First-principles data

Q: What does PET-OMAD-S (machine-learned potential) give for SiS₂ [Pna2₁, orthorhombic]?
A: The lowest q = 0 optical phonon frequency ν_opt (minus sign if imaginary) is 83.02 cm^-1.

Q: What does DFT-PBEsol give for the Y-Pt-Ag compound YPt₂Ag [I4/mmm, tetragonal]?
A: The lowest q = 0 optical phonon frequency ν_opt (minus sign if imaginary) is 109.3 cm^-1, the phonon-induced electrical resistivity parallel to the basal plane at 300 K is 9.182 micro-ohm cm, the phonon-limited resistivity along the c axis at 300 K is 8.963 micro-ohm cm, the λ_ep is 0.167 and the electron MFP at 300 K is 18.94 nm.

Q: What does DFT-r2SCAN give for Na₂CaGeCl₆ [R3, rhombohedral]?
A: The lowest q = 0 optical phonon frequency ν_opt (minus sign if imaginary) is 77.93 cm^-1, the average electronic part of the relative permittivity is 3.106, the direction-averaged n(0) is 1.762 and the birefringence (n_e − n_o) is 0.005.

Q: What does DFT-r2SCAN give for RbAgSiF₆ [P312, trigonal]?
A: The lowest q = 0 optical phonon frequency ν_opt (minus sign if imaginary) is -33.25 cm^-1.

Q: What does SevenNet-l3i5 (machine-learned potential) give for Rb2NaLiSe2 [P-4m2]?
A: The lowest q = 0 optical phonon frequency ν_opt (minus sign if imaginary) is 55.22 cm^-1.

Q: What does MACE-MPA-0+D3(BJ) (machine-learned potential) give for inverse perovskite Sr₃SnO (+0.8% strain applied along the [001] axis)?
A: The lowest q = 0 optical phonon frequency ν_opt (minus sign if imaginary) is 77.73 cm^-1.

Task: estimate the DFT-PBEsol result for β-Mg₂V₂O₇ (ε_biax = -2% in the (010) plane).
Answer: lowest q = 0 optical phonon frequency ν_opt (minus sign if imaginary) 70.95 cm^-1, average electronic part of the relative permittivity 4.098 and direction-averaged n(0) 2.024

Task: estimate the DFT-PBEsol result for ruthenium cobalt lead oxide (RuCoPbO₆) [P312, trigonal] (at a pressure of 8 GPa) (remark: doubtful).
Answer: lowest q = 0 optical phonon frequency ν_opt (minus sign if imaginary) 52.96 cm^-1

Q: What does DFT-r2SCAN give for the Mn-Fe-Zn compound MnFe₂Zn₄ [R3̄m, rhombohedral]?
A: The lowest q = 0 optical phonon frequency ν_opt (minus sign if imaginary) is 53.22 cm^-1.

Q: What does MACE-MPA-0 (machine-learned potential) give for Ga₄In₂PSb₅ [P3m1, trigonal] (ε_biax = +2.4% in the (112̄0) plane, all other strains zero)?
A: The lowest q = 0 optical phonon frequency ν_opt (minus sign if imaginary) is 25.45 cm^-1.

Q: What does DFT-r2SCAN give for lanthanum platinum tin silicide (LaPtSn₂Si) [I4mm, tetragonal]?
A: The lowest q = 0 optical phonon frequency ν_opt (minus sign if imaginary) is 67.49 cm^-1.

Q: What does DFT-PBEsol give for cesium copper carbide (CsCuC₂) [P4/mmm, tetragonal]?
A: The lowest q = 0 optical phonon frequency ν_opt (minus sign if imaginary) is 26.91 cm^-1, the average electronic part of the relative permittivity is 3.766 and the direction-averaged n(0) is 1.941.

Task: estimate the PET-OMAD-S (machine-learned potential) result for CdRh2In [Fm-3m].
Answer: lowest q = 0 optical phonon frequency ν_opt (minus sign if imaginary) 152.8 cm^-1

Task: estimate the DFT-PBEsol result for Cu₂CaSiSSe₃ [Cm, monoclinic].
Answer: lowest q = 0 optical phonon frequency ν_opt (minus sign if imaginary) 32.53 cm^-1

Task: estimate the DFT-PBEsol result for TiCr2 [Fd-3m] (+2.25% shear strain between [001] and [110]).
Answer: lowest q = 0 optical phonon frequency ν_opt (minus sign if imaginary) 233.3 cm^-1

Q: What does MACE-MPA-0 (machine-learned potential) give for the Pd-Au-Ni-Sn compound PdAuNiSn₂ [P3m1, trigonal] (ε_biax = +1% in the (101̄0) plane)?
A: The lowest q = 0 optical phonon frequency ν_opt (minus sign if imaginary) is 54.48 cm^-1.

Q: What does MACE-MPA-0 (machine-learned potential) give for the Mo-Ni compound MoNi₂ [Cmcm, orthorhombic] (lattice fixed to that of MoRh₂)?
A: The lowest q = 0 optical phonon frequency ν_opt (minus sign if imaginary) is 75.71 cm^-1.

Q: What does DFT-PBEsol give for strontium calcium telluride (SrCaTe₂) [R3m, rhombohedral]?
A: The lowest q = 0 optical phonon frequency ν_opt (minus sign if imaginary) is 78.79 cm^-1, the Tr(κ_L)/3 at 300 K is 3.500 W m-1 K-1, the phonon thermal conductivity perpendicular to the c-axis at 300 K is 3.442 W m-1 K-1, the lattice thermal conductivity parallel to c (300 K) is 3.618 W m-1 K-1 and the average lattice thermal conductivity of the isotopically pure crystal at 300 K is 3.570 W m-1 K-1.

Task: estimate the DFT-PBEsol result for indium aluminum phosphide (InAlP₂) [R3m, rhombohedral] (ε_biax = +3% in the (112̄0) plane).
Answer: lowest q = 0 optical phonon frequency ν_opt (minus sign if imaginary) 48.63 cm^-1

Task: estimate the DFT-PBEsol result for NbOsSb [F-43m].
Answer: lowest q = 0 optical phonon frequency ν_opt (minus sign if imaginary) 190.5 cm^-1, Tr(κ_L)/3 at 300 K 24.60 W m-1 K-1 and average lattice thermal conductivity of the isotopically pure crystal at 300 K 24.95 W m-1 K-1

Q: What does DFT-PBEsol give for the Ti-Pt-Zn compound TiPtZn [P4/nmm, tetragonal]?
A: The lowest q = 0 optical phonon frequency ν_opt (minus sign if imaginary) is 75.84 cm^-1.

Task: estimate the DFT-PBEsol result for Ca₂I₃Br [P3̄m1, trigonal].
Answer: lowest q = 0 optical phonon frequency ν_opt (minus sign if imaginary) 10.55 cm^-1

Q: What does rVV10 give for WMoS4 [R3m]?
A: The lowest q = 0 optical phonon frequency ν_opt (minus sign if imaginary) is 27.46 cm^-1.

Task: estimate the DFT (LDA) result for the Ti-Ag compound TiAg₂ [P6/mmm, hexagonal].
Answer: lowest q = 0 optical phonon frequency ν_opt (minus sign if imaginary) 23.12 cm^-1

Task: estimate the PET-MAD-S 1.6 (machine-learned potential) result for calcium platinum nitride (CaPtN) [P4₂/mmc, tetragonal] (ε_biax = +4.5% in the (110) plane, all other strains zero).
Answer: lowest q = 0 optical phonon frequency ν_opt (minus sign if imaginary) 41.17 cm^-1

Task: estimate the DFT-PBEsol result for Sr₄SSe₃ [P4/mmm, tetragonal].
Answer: lowest q = 0 optical phonon frequency ν_opt (minus sign if imaginary) 50.02 cm^-1

Task: estimate the rev-vdW-DF2 result for silver tungsten telluride (Ag₂WTe₄) [I4̄2m, tetragonal].
Answer: lowest q = 0 optical phonon frequency ν_opt (minus sign if imaginary) 35.69 cm^-1

Q: What does PET-OMat-S (machine-learned potential) give for Mo3Rh2Co [P-6m2] (at 8 GPa)?
A: The lowest q = 0 optical phonon frequency ν_opt (minus sign if imaginary) is 73.38 cm^-1.

Q: What does MACE-MPA-0 (machine-learned potential) give for the Fe-Pd-Ag compound FePd₃Ag [Cmcm, orthorhombic]?
A: The lowest q = 0 optical phonon frequency ν_opt (minus sign if imaginary) is 84.33 cm^-1.

Task: estimate the PET-OMAD-S (machine-learned potential) result for Mg6Bi2N [Fm-3m].
Answer: lowest q = 0 optical phonon frequency ν_opt (minus sign if imaginary) 73.53 cm^-1